Calculated properties

Ca3Au2Si3 [Cmcm, no. 63] was studied in r²SCAN, where its real part of the dielectric constant at a wavelength of 633 nm equals 5.1 and its dielectric loss factor ε″ at 633 nm wavelength equals 16. Within r²SCAN, amorphous Ta70C30 (remark: a learned potential made the glass; this method failed its lab check) is found to have a κ_total at 300 K of 4.32 W/(m K), an electron thermal conductivity at 300 K of 3.81 W/(m K) and a lattice component of the thermal conductivity at 300 K of 0.51 W/(m K). Y8As3Se5 [R-3m, no. 166] was studied in r²SCAN, where its imaginary part of the interband dielectric function at 0.5 eV equals 23, its imaginary part of the interband dielectric function at 0.75 eV equals 10, its imaginary part of the interband dielectric function at 1 eV equals 3.6, its imaginary part of the interband dielectric function at 1.25 eV equals 1.8, its imaginary part of the interband dielectric function at 1.5 eV equals 1.2 and its imaginary part of the interband dielectric function at 2 eV equals 0.99. CsNa2Bi [Pmmn, no. 59] (external pressure of 3 GPa) was studied in OFR2, where its calculated E_gap equals 0.8 eV. YRu2Ga3 [P6/mmm, no. 191] was studied in GGA-PBEsol, where its in-plane ρλ product equals 13.53 10⁻¹⁶ Ω m², its out-of-plane (c-axis) ρλ product equals 9.377 10⁻¹⁶ Ω m², its ν_VRH equals 0.321, its longitudinal wave velocity of the polycrystalline aggregate equals 5.174 km s⁻¹, its polycrystalline transverse sound velocity equals 2.655 km s⁻¹ and its Debye temperature from elastic wave velocities equals 346.6 K. Within HSE06@PBE, orthorhombic silicon diselenide is found to have a calculated E_gap of 2.6 eV. Experiment gives SiSe2 (phase not stated) a band gap of 2.4 eV. C40 tantalum digermanide [P6422, no. 181] was studied in r²SCAN, where its real part of the dielectric constant at a wavelength of 633 nm equals 23 and its dielectric loss factor ε″ at 633 nm wavelength equals 28. Mg2Bi3As [C2] was studied in SCAN, where its formation energy per atom equals -0.1 eV per atom. Hf2Si2TeSe [P4mm] was studied in r²SCAN, where its lowest zone-center optical phonon frequency (negative if imaginary) equals 70.56 cm-1. BiN2F5 [Immm, no. 71] ([010]–[100] shear strain: +2.4%) was studied in G0W0+BSE, where its ground-state direct-exciton binding energy equals 3.547 eV, its photon energy of the first optically allowed exciton resonance equals 4.183 eV and its index of refraction n at a wavelength of 589 nm accounting for electron-hole attraction equals 1.458. Within r²SCAN, K2Dy4Cu4S9 [C2/m] is found to have a K 3p PDOS per atom integrated over occupied states of 6.0, a DOS-weighted average of E − E_VBM over occupied K 3p states of -13.81 eV, a Dy 5d PDOS per atom integrated over occupied states of 1.9, a Cu 3d PDOS per atom integrated over occupied states of 9.7, a DOS-weighted average of E − E_VBM over occupied Cu 3d states of -1.93 eV and a S 3p PDOS per atom integrated over occupied states of 4.9. NaCo2As2 [I4/mmm] was studied in r2SCAN, with faces that a learned potential relaxed and DFT didn't, where its 5 nm particle formation energy from slabs optimized with a machine learning potential rather than DFT equals -0.178 eV per atom.